First-principles data

At the GGA-PBE level, CsCl-type RhIn shows a unit cell volume (2 atoms) of 34.35 Å³. According to rev-vdW-DF2, elemental selenium (Se) (space group P2_1, monoclinic) (remark: doubtful) has a unit cell volume of 108.1 Å³, a number of atoms in the cell of 4 and a volume per atom of 27.03 Å³. According to HISS, NaLiPd3O4 (space group Imm2) has a volume of the unit cell of 212.9 Å³, a number of formula units Z of 2 and a volume per atom of 11.83 Å³. According to r²SCAN, Ta4CoGe (space group P4/mcc, tetragonal) has a unit cell volume of 193.8 Å³ and a number of atoms in the cell of 12. According to GGA-PBEsol, Hg2Be2SeTe3 (space group P3m1, trigonal) has a volume of the unit cell of 213.7 Å³, a number of atoms in the cell of 8 and a volume per atom of 26.72 Å³. At the PET-OMat-S (machine-learned potential) level, NaNbO3 (space group Amm2) shows a unit-cell volume (Z = 2) of 131.0 Å³. At the GGA-PBEsol level, Sr7Pt3 (space group P6_3mc, hexagonal) shows a unit cell volume of 665.4 Å³, a number of formula units Z of 2 and a volume per atom of 33.27 Å³. At the GGA-PBEsol level, Tl4PbTe3 (space group I4/mcm, tetragonal) shows a cell volume V of 998.7 Å³, a number of atoms in the cell of 32 and a volume per atom of 31.21 Å³. At the PBE+D3 level, delafossite copper(I) gallium oxide shows a unit cell volume (hexagonal axes, 12 atoms) of 133.2 Å³. According to r2SCAN+rVV10, K3Sr2NpSe6 (space group C2/m, monoclinic) has a volume of the conventional unit cell of 743.5 Å³, a number of formula units Z of 2 and a volume per atom of 30.98 Å³. At the vdW-DF-cx level, calcium diiodide (CaI2) (space group P-3m1, trigonal) shows a cell volume V (Z = 1) of 119.0 Å³ and a volume per atom of 39.66 Å³. At the SevenNet-l3i5 (machine-learned potential) level, β-molybdenum digermanide (space group I4/mmm, tetragonal) shows a volume of the conventional unit cell of 92.56 Å³ and a number of atoms in the cell of 6.